| crystal | space group | case | method | remark | result |
|---|---|---|---|---|---|
| Sn2Ir2Cd | #164 | - | PBEsol | - | lowest optical phonon frequency at Γ (imaginary shown as negative) 73.71 cm^-1 |
| Zn4Sr2GeSi3 | #115 | (001) biaxial strain, ε = +2% | WC | - | average volume per atom 19.7 Å^3/atom |
| crystalline Pb gate on a-HfO2 | - | - | r2SCAN | a learned potential made the glass | separated-electrode WF 3.821 eV; unrelaxed interfacial separation energy per unit area 0.334 J/m² |
| Pt3Te2 | #15 | - | r2SCAN | - | hyperbolic bandwidth 0.00 eV; avg. Im ε_inter for λ from 800 to 2500 nm 45 |